formula	space group	system	theory	result
trigonal PbInIO₆	P312	-	r2SCAN shifted to the HSE06 gap	absorption threshold for vertical transitions at α = 1 μm⁻¹ 3.44 eV; theoretical absorption onset relative to the band gap 0.38 eV; absorption threshold for vertical transitions at α = 10 μm⁻¹ 3.77 eV; α_direct at λ = 589 nm 0.00 per μm; ideal solar cell efficiency for a 0.5 μm thick absorber with direct absorption only 1.3 %
rhombohedral MgVO₂	R3̄m	T = 600 K	r2SCAN+U	lattice component of thermal conductivity (κl) 13 W/(m K); isotopically pure κph 13 W/(m K); lattice thermal conductivity including grain-boundary scattering (100 nm grains) 9.9 W/(m K); phonon thermal diffusivity Dph 3.2 mm²/s; isochoric volumetric heat capacity 3.99 MJ/(m³ K); anharmonic phonon linewidth as a percentage of phonon frequency (weighted by heat capacity) 1.7